Simulation summary

Q: What does PBEsol+DMFT give for Co5Ir2(0 0 1) surface (space group No. 12) (5.6 Å thick)?
A: The Sommerfeld coefficient γ is 89.95 mJ/(mol K²).

Q: What does PBEsol+DMFT give for Ti3VRu2Si4 (space group Amm2)?
A: The Sommerfeld coefficient γ is 37.11 mJ/(mol K²).

Q: What does PBEsol+DMFT give for In6AuNi2Pd (space group No. 6)?
A: The Sommerfeld coefficient γ is 6.69 mJ/(mol K²).

Task: estimate the PBEsol+DMFT result for Sc2NiGa2 (space group Amm2).
Answer: Sommerfeld coefficient γ 8.315 mJ/(mol K²)

Q: What does PBEsol+DMFT give for Al7Ni5 (space group Pmm2)?
A: The Sommerfeld coefficient γ is 14.44 mJ/(mol K²).

Task: estimate the PBEsol+DMFT result for CoPdSi2 (space group Pmc21).
Answer: Sommerfeld coefficient γ 3.376 mJ/(mol K²)

Task: estimate the PBEsol+DMFT result for CuSrSe2 (space group No. 63) ((001)-plane biaxial strain: +2.4%, cell clamped out of plane).
Answer: Sommerfeld coefficient γ 1.312 mJ/(mol K²)

Q: What does PBEsol+DMFT give for Co2Ag2Ru3 (space group No. 12)?
A: The Sommerfeld coefficient γ is 42.616 mJ/(mol K²).

Q: What does PBEsol+DMFT give for Ni4Rh3PdAs2P2 (space group No. 107)?
A: The Sommerfeld coefficient γ is 9.78 mJ/(mol K²).

Task: estimate the PBEsol+DMFT result for Ru2Co2Ni3 (space group Cmmm).
Answer: Sommerfeld coefficient γ 87.15 mJ/(mol K²)

Q: What does PBEsol+DMFT give for CdZn2Fe9 (space group No. 65)?
A: The Sommerfeld coefficient γ is 148.8 mJ/(mol K²).

Task: estimate the PBEsol+DMFT result for CoCu (space group Pmma) (at 20 GPa).
Answer: Sommerfeld coefficient γ 30.98 mJ/(mol K²)

Q: What does PBEsol+DMFT give for Ni2Ca2O5 (space group No. 123)?
A: The Sommerfeld coefficient γ is 23.670 mJ/(mol K²).

Q: What does PBEsol+DMFT give for HfNb2O4 (space group I41/amd) (on the lattice of HfV2O4)?
A: The Sommerfeld coefficient γ is 5.439 mJ/(mol K²).

Task: estimate the PBEsol+DMFT result for ZnPtVLi (space group No. 216).
Answer: Sommerfeld coefficient γ 0.372 mJ/(mol K²)

Q: What does PBEsol+DMFT give for NiRhLa2B2N2 (space group No. 115)?
A: The Sommerfeld coefficient γ is 6.160 mJ/(mol K²).

Q: What does PBEsol+DMFT give for MoRuP (space group P-62m) (on the lattice of ZrRuP)?
A: The Sommerfeld coefficient γ is 11.106 mJ/(mol K²).

Q: What does PBEsol+DMFT give for NiAs-type VS (P = 2.5 GPa)?
A: The Sommerfeld coefficient γ is 6.222 mJ/(mol K²).

Task: estimate the PBEsol+DMFT result for V4N3 (space group No. 139) (keeping the Nb4N3 lattice).
Answer: Sommerfeld coefficient γ 38.696 mJ/(mol K²)

Q: What does PBEsol+DMFT give for Cu5PtCo (space group No. 160) (biaxial ε∥ = +2.4%, (0001) plane)?
A: The Sommerfeld coefficient γ is 59.633 mJ/(mol K²).

Task: estimate the PBEsol+DMFT result for Co3Mo2 (space group No. 166).
Answer: Sommerfeld coefficient γ 69.10 mJ/(mol K²)

Q: What does PBEsol+DMFT give for CrB-type NiB?
A: The Sommerfeld coefficient γ is 1.438 mJ/(mol K²).

Q: What does PBEsol+DMFT give for LaIr3Rh2 (space group Cmmm)?
A: The Sommerfeld coefficient γ is 20.298 mJ/(mol K²).

Task: estimate the PBEsol+DMFT result for TaVTi4Ga2 (space group I4/mmm) (-2% biaxial strain in the (001) plane).
Answer: Sommerfeld coefficient γ 55.536 mJ/(mol K²)

Task: estimate the PBEsol+DMFT result for HfMnGaC (space group P-6m2).
Answer: Sommerfeld coefficient γ 15.588 mJ/(mol K²)

Task: estimate the PBEsol+DMFT result for NbTa (space group No. 227) (remark: doubtful: differences from other cells or methods may come from unequal k-meshes, smearings or other settings).
Answer: Sommerfeld coefficient γ 6.892 mJ/(mol K²)
As measured, Nb0.5Ta0.5 (alloy, Im-3m) has a Sommerfeld coefficient of 6.3 mJ/(mol K²).

Task: estimate the PBEsol+DMFT result for RuCoRh (space group Pmm2).
Answer: Sommerfeld coefficient γ 17.499 mJ/(mol K²)

Q: What does PBEsol+DMFT give for NbNiGe (space group I4/mmm)?
A: The Sommerfeld coefficient γ is 7.104 mJ/(mol K²).

Task: estimate the PBEsol+DMFT result for Ni2Sc2Te (space group No. 187).
Answer: Sommerfeld coefficient γ 11.230 mJ/(mol K²)

Q: What does PBEsol+DMFT give for Ni2Fe2Zr7Hf5 (space group No. 5)?
A: The Sommerfeld coefficient γ is 51.81 mJ/(mol K²).

Q: What does PBEsol+DMFT give for Co3Mo2Si4(0 1 0) surface (space group No. 44) (11.6 Å thick)?
A: The Sommerfeld coefficient γ is 9.036 mJ/(mol K²).

Task: estimate the PBEsol+DMFT result for CuLu2O4 (space group No. 139).
Answer: Sommerfeld coefficient γ 3.703 mJ/(mol K²)